Calculated properties

compound; space group; case; theory; remark; result; measured
ScZrPd6; P4/mmm; -; r2SCAN meta-GGA; -; ΔHf -0.9 eV per atom; -
KO3; I4/mcm; (101)-oriented surface, O termination above O and K2O2; r2SCAN meta-GGA; -; "occupied surface-state level above the bulk VBM 0.49 eV; directionally averaged tensile surface stress 0.1 N/m"; -
EuIn2Se2S2; Cccm; -; r²SCAN+rVV10; -; "E_hull 10 meV per atom; crystal binding energy relative to isolated atoms 3.96 eV per atom; theoretical density 5.40 g/cm³"; -
yavapaiite-type BaGe(PO4)2; -; (11-2)-oriented surface, O termination above O and 2 O, from the bulk band edges; HSE06 hybrid DFT; -; surface EA 2.4 eV; -
CoPtS4; C2/m; -; r²SCAN+rVV10; -; worst-axis ρ0λ 44.1 ×10⁻¹⁶ Ω m²; -
AgBi2CuO2Se2; P-4m2; holes; HSE06+SOC; -; "thermopower S with 1e+18 carriers/cm³ at 900 K 163 μV K⁻¹; thermopower S with 1e+19 carriers/cm³ at 900 K 549 μV K⁻¹; thermopower S with 1e+20 carriers/cm³ at 900 K 368 μV K⁻¹; thermopower S with 1e+21 carriers/cm³ at 900 K 181 μV K⁻¹"; -
Sr6PdAu3; P2_1/m; -; r2SCAN meta-GGA; -; computed VBM–CBM gap 0.0 eV; -
Ba5TeSe4; Immm; 600 K; r²SCAN+rVV10; -; "lattice heat conductivity 2.3 W/(m K); isotopically pure κph 2.3 W/(m K); κph with boundary scattering for 100 nm grains 1.8 W/(m K); lattice contribution to the thermal diffusivity 2.1 mm²/s; volumetric heat capacity at constant volume 1.10 MJ/(m³ K); heat-capacity-weighted phonon–phonon linewidth in per cent of frequency 3.2"; -
Cu2C3S3; P-1; 300 K; r2SCAN meta-GGA; -; "frequency ω at which the normalized cumulative κL reaches 50% 53 1/cm; frequency ω at which the normalized cumulative κL reaches 90% 257 1/cm"; -
InVO4-V; -; -; r2SCAN meta-GGA; -; "V quadrupolar coupling magnitude 4.58 MHz; frequency of the uppermost V NQR line 0.945 MHz"; -
Cs3MnI6; P2_1/c; -; r²SCAN+U+rVV10; the magnetic order is undecided; "maximum atomic magnetic moment μ_max 4.62 μ_B; saturation magnetization 0.10 T; E(lowest non-FM order) − E(FM) 0.0 meV per magnetic atom"; -
tetragonal NbO(PO4); -; -; r2SCAN meta-GGA; -; "Fröhlich polaron binding energy Ep (hole) 297 meV; electron Fröhlich polaron binding energy 309 meV"; -
BaAg2GeSe2S2; C2; -; r²SCAN+SOC; -; r²SCAN energy gap with spin-orbit interaction 0.78 eV; -
Rb2Na3CuAs2; P6_3/mmc; -; r²SCAN+rVV10; -; CBM effective mass 0.25 m_0; -
CaPt2Zn3; Cmcm; -; r2SCAN meta-GGA; -; "bare plasma frequency ωpl 3.77 eV; vF,rms 5.65 ×10⁵ m/s; ρλ 22.2 ×10⁻¹⁶ Ω m²; smallest principal plasma frequency 2.77 eV; maximum plasma energy ħω_p 4.90 eV; resistivity × MFP along the best axis 14.2 ×10⁻¹⁶ Ω m²"; -
Ag2SiS3; P21/c; +2% uniaxial strain along [010]; CHGNet 0.3.0 (machine-learned potential); -; mean atomic volume 22 Å3/atom; -
TbTmGeI2; P3m1; -; r²SCAN+rVV10; 4f levels left out; "E_hull 3 meV per atom; theoretical density 6.81 g/cm³; formation energy with SOC -1.408 eV per atom"; -
B3AlN3As; Pm; -; vdW-DF-cx; -; density of states within about 0.4 eV of the Fermi energy 0.151 states/eV per atom; -
LaUO2(CN2); Cm; -; r2SCAN meta-GGA; -; "E_hull 178 meV per atom; crystal binding energy relative to isolated atoms 6.72 eV per atom; theoretical density 6.62 g/cm³; formation energy with SOC -2.102 eV per atom"; -
NaLi3TiS4; P-43m; -; r2SCAN meta-GGA; -; "frequency of the lowest Γ-point optical mode (negative values denote imaginary frequencies) 109.8 1/cm; mean electronic dielectric constant ε∞ 3.399; long-wavelength refractive index n∞ averaged over polarisation directions 1.843; signed birefringence (nε − nω) 0.000"; -
Mg3Ru2IrSn3; P-62m; -; r2SCAN meta-GGA; -; mean atomic volume 17 Å3/atom; -
ZrZnIn; C2/m; -; r2SCAN meta-GGA; -; "imaginary part of the interband dielectric function at 0.5 eV 41; imaginary part of the interband dielectric function at 0.75 eV 37; imaginary part of the interband dielectric function at 1 eV 22; imaginary part of the interband dielectric function at 1.25 eV 20; imaginary part of the interband dielectric function at 1.5 eV 22; imaginary part of the interband dielectric function at 2 eV 16"; -
hexagonal WO3; P6/mmm; -; r2SCAN meta-GGA; -; average high-frequency dielectric constant ε∞ 6.72; WO3 (P21/c): electronic permittivity = 5 (300 K)
CaAg2HgCl6; R3; -; r²SCAN+SOC; -; "spin splitting ΔEVB 0.00 meV; spin-splitting coefficient αVB 0.07 eV Å; spin-splitting energy ΔE (CB) 0.00 meV"; -